DFT (r2SCAN) gives FeRhIrPt (Pmmm) a C11 of 395 GPa, a C12 of 217 GPa, a C13 of 214 GPa, a C22 of 398 GPa, a C23 of 176 GPa and a C33 of 415 GPa. DFT (r2SCAN) predicts that antiperovskite Mn3InN has a C11 of 185 GPa, a C12 of 61.3 GPa and a C44 of 63.3 GPa. DFT (r2SCAN) gives CaCuScTe2S (Cmcm) a C44 of 28.5 GPa, a C55 of 24.7 GPa and a C66 of 38.5 GPa. DFT (r2SCAN) gives monoclinic Sr3PtIn3 (C2/m) a C44 of 27.6 GPa, a C55 of 25.2 GPa, a C66 of 13.0 GPa, a C15 of -3.1 GPa, a C25 of 6.8 GPa and a C35 of -1.5 GPa. DFT (r2SCAN) predicts that orthorhombic CaLaCuSi3 (Fmmm) has a C44 of 52.9 GPa, a C55 of 68.9 GPa and a C66 of 52.1 GPa. DFT (r2SCAN) predicts that orthorhombic ZnScAlO4 (Imma) has a C11 of 303 GPa, a C12 of 83.7 GPa, a C13 of 134 GPa, a C22 of 324 GPa, a C23 of 146 GPa and a C33 of 273 GPa. DFT (r2SCAN) gives Sc6GeP2Te3 (C2/m) a C46 of -6.0 GPa. DFT (r2SCAN) predicts that tetragonal CaMgAu2 (P4/mmm) has a C11 of 88.2 GPa, a C12 of 58.9 GPa, a C13 of 56.2 GPa, a C33 of 116 GPa, a C44 of 28.5 GPa and a C66 of 41.7 GPa. DFT (r2SCAN) gives orthorhombic LuPd2Si (Pnma) a C44 of 50.9 GPa, a C55 of 66.1 GPa and a C66 of 63.4 GPa. DFT (r2SCAN) predicts that monoclinic K2Tl2IrO6 (C2/m) has a C44 of 15.6 GPa, a C55 of 22.0 GPa, a C66 of 43.6 GPa, a C15 of -4.6 GPa, a C25 of 0.8 GPa and a C35 of -7.0 GPa. DFT (r2SCAN) predicts that tetragonal Mg7Au2In (I4/mmm) has a C11 of 94.6 GPa, a C12 of 29.5 GPa, a C13 of 42.0 GPa, a C33 of 78.2 GPa, a C44 of 33.7 GPa and a C66 of 26.0 GPa. r²SCAN+rVV10 gives tetragonal KHCl2 (I4/mcm) a C11 of 37.9 GPa, a C12 of 18.1 GPa, a C13 of 10.7 GPa, a C33 of 23.6 GPa, a C44 of 8.3 GPa and a C66 of 18.4 GPa. DFT (r2SCAN) gives monoclinic Zr3Cu2Si4 (C2/m) a C46 of 8.8 GPa. DFT (r2SCAN) predicts that orthorhombic LiCe2HO3 (Immm) has a C11 of 250 GPa, a C12 of 48.5 GPa, a C13 of 83.3 GPa, a C22 of 243 GPa, a C23 of 82.0 GPa and a C33 of 260 GPa. r²SCAN+U predicts that monoclinic Ni2V4O9 (Cc) has a C11 of 327 GPa, a C12 of 158 GPa, a C13 of 151 GPa, a C22 of 330 GPa, a C23 of 147 GPa and a C33 of 332 GPa. r²SCAN+rVV10 predicts that monoclinic C4H10Cu2I2N2 (C2/c) has a C44 of 9.3 GPa, a C55 of 11.0 GPa, a C66 of 13.5 GPa, a C15 of -3.9 GPa, a C25 of -7.6 GPa and a C35 of -5.3 GPa.